DFT (r2SCAN) run on Sc6Mg5Zn intermetallic [Cmmm] finished: unit-cell volume = 537.8 Å³, number of formula units Z = 2
DFT (r2SCAN) run on MnCd6 [Cmcm] finished: unit-cell volume (Z = 4) = 598.4 Å³
N12 run on NbCrMo4 [P2/m] finished: cell volume (6 atoms) = 90.78 Å³
PET-OMat-S (machine-learned potential) run on Mn2Fe2N [Cmmm] finished: unit-cell volume (10 atoms) = 103.4 Å³
PBE+U run on cubic perovskite SrTiO3 finished: cell volume (5 atoms) = 61.77 Å³
HSE12s run on LaC2 (lanthanum carbide) [C2/c] finished: cell volume V = 205.6 Å³, number of formula units Z = 4
DFT (r2SCAN) run on La3Pd6Zn2Al [P-3m1] finished: unit cell volume (Z = 1) = 248.4 Å³
r2SCAN+U+rVV10 run on LiTiI4 (lithium titanium iodide) [P2/m] finished: cell volume V = 198.1 Å³, number of atoms in the cell = 6
DFT (r2SCAN) run on ordered NiIn0.5Ga0.5 [P63/mmc] finished: cell volume V (8 atoms) = 113.8 Å³
DFT (r2SCAN) run on Mo2SiO5 [C2] finished: cell volume = 1859 Å³, number of atoms in the cell = 160
DFT (PBE) run on Co3PdSb8 (cobalt palladium antimonide) [R-3] finished: unit cell volume (hexagonal axes, 36 atoms) = 762.8 Å³
r2SCAN+rVV10 run on Ni5AlSe2 [I4/mmm] finished: unit-cell volume = 230.2 Å³, number of atoms in the cell = 16
r2SCAN+rVV10 run on InSeBr [Pmmn] finished: volume of the unit cell = 166.9 Å³, number of atoms in the cell = 6
DFT (r2SCAN) run on Hf2ZrC3 (hafnium zirconium carbide) [C2/m] finished: volume of the unit cell = 303.6 Å³, number of formula units Z = 4
r2SCAN+rVV10 run on CsTi9AlSn2Sb4 [P-6m2] finished: unit cell volume = 396.3 Å³, number of atoms in the cell = 17
DFT (PBEsol) run on Ta5W2 intermetallic [I4/mmm] finished: unit cell volume = 238.3 Å³, number of atoms in the cell = 14, volume per atom = 17.02 Å³
DFT (r2SCAN) run on CsCr2Te4 [P2/m] finished: unit cell volume = 246.3 Å³, number of atoms in the cell = 7
DFT (r2SCAN) run on Ni2CuAl3 intermetallic [Cmmm] finished: volume of the unit cell = 145.0 Å³, number of atoms in the cell = 12, volume per atom = 12.08 Å³
r2SCAN+U+rVV10 run on Mn2VBr6 (manganese vanadium bromide) [Pnnm] finished: volume of the conventional unit cell (Z = 2) = 466.7 Å³
SevenNet-l3i5 (machine-learned potential) run on YAuSi (yttrium gold silicide) [P-6m2] finished: cell volume V = 62.02 Å³, number of formula units Z = 1
DFT (PBEsol) run on InGaB2N4 [I-4] finished: unit-cell volume = 142.7 Å³, number of formula units Z = 2
r2SCAN+rVV10 run on YbScAu2 [Fm-3m] finished: cell volume (16 atoms) = 329.0 Å³, volume per atom = 20.56 Å³
DFT (r2SCAN) run on MgZnTi2O6 [R-3] finished: conventional cell volume (hexagonal axes) = 616.2 Å³, number of formula units Z = 6
r2SCAN+rVV10 run on Ba5Hf4S13 [I4/mmm] finished: cell volume = 1119 Å³, number of formula units Z = 2
DFT (r2SCAN) run on orthorhombic LaLuO3 finished: cell volume = 292.7 Å³, number of formula units Z = 4
DFT (PBE) run on KNa2Sb [Fm-3m] finished: volume of the unit cell = 474.2 Å³, number of formula units Z = 4, volume per atom = 29.64 Å³
DFT (PBEsol) run on Ta2O4S [C2/m] finished: unit-cell volume (14 atoms) = 291.1 Å³
MACE-MPA-0 (machine-learned potential) run on Ni8SnGe [C2/m] finished: cell volume = 266.0 Å³, number of atoms in the cell = 20
DFT (r2SCAN) run on MgCd3Sc6Ag2 intermetallic [I4mm] finished: cell volume V = 512.5 Å³, number of formula units Z = 2
DFT-LDA run on ReNb2S2Se4 [P3m1] (remark: doubtful) finished: volume of the conventional unit cell (Z = 1) = 169.6 Å³, volume per atom = 18.85 Å³
DFT (PBEsol) run on TiCoNiZn intermetallic [I-4m2] finished: conventional cell volume (8 atoms) = 95.12 Å³
SevenNet-l3i5 (machine-learned potential) run on ordered Sn0.5Si0.5C [P3m1] finished: cell volume V (8 atoms) = 105.8 Å³